A vacant O site (VO) in strontium aluminum niobate (Sr2AlNbO6) in Fm-3m (in the growth that favours it most) was studied in r2SCAN with HSE06 band edges, where its formation energy with Fermi level in mid gap equals -0.71 eV.
Vanadium replacing In in InBa3Se4Br in I4/mcm (in the growth that favours it most) was studied in r2SCAN+rVV10 with HSE06 band edges, where its formation energy with Fermi level in mid gap equals 0.54 eV.
Within r2SCAN with HSE06 band edges, a vacant Te site (VTe) in WBaTeO5F2 in P21/c (in the growth that favours it most) (remark: further charges may be stable) is found to have a formation energy with Fermi level in mid gap of 3.93 eV.
Nb replacing Mo (NbMo) in MoWSe2S2 in P-6m2 (in the growth that favours it most) was studied in r2SCAN+rVV10 with HSE06 band edges, where its formation energy with Fermi level in mid gap equals 0.21 eV.
Within r2SCAN with HSE06 band edges, a vacant Be site (VBe) in BeAg2SiS4 in I-4 (in the growth that favours it most) (remark: further charges may be stable) is found to have a formation energy with Fermi level in mid gap of -0.04 eV.
Within r2SCAN with HSE06 band edges, a vacant O site (VO) in Bi12GeO20 in I23 (site 8c at 0.1 0.1 0.1, in the growth that favours it most) (remark: further charges may be stable) is found to have a formation energy with Fermi level in mid gap of 0.33 eV.
Er replacing Hg (ErHg) in Cd3HgTe4 in I-42m (in the growth that favours it most) was studied in r2SCAN+rVV10 with HSE06 band edges, where its formation energy with Fermi level in mid gap equals 1.03 eV.
Within r2SCAN with HSE06 band edges, O replacing Sb (OSb) in half-Heusler NiScSb (in the growth that favours it most) is found to have a formation energy with Fermi level in mid gap of 5.16 eV.
Within r2SCAN with HSE06 band edges, C replacing O (CO) in tricalcium tungstate (Ca3WO6) in R-3 (site 18f at 0.03 0.19 0.4, in the growth that favours it most) (remark: further charges may be stable) is found to have a formation energy with Fermi level in mid gap of 3.42 eV.
Cu vacancy in Sr9Cu2Zn4O14 in C2/m (in the growth that favours it most) was studied in r2SCAN with HSE06 band edges, where its formation energy with Fermi level in mid gap equals 1.24 eV.
Within r2SCAN with HSE06 band edges, Cu vacancy in BaCu2SnS4 in P3121 (in the growth that favours it most) is found to have a formation energy with Fermi level in mid gap of 0.26 eV.
F replacing O (FO) in MoLa2O6 in I41/acd (site 16e at 0.24 0 0.25, in the growth that favours it most) was studied in r2SCAN with HSE06 band edges (remark: further charges may be stable), where its formation energy with Fermi level in mid gap equals -0.94 eV.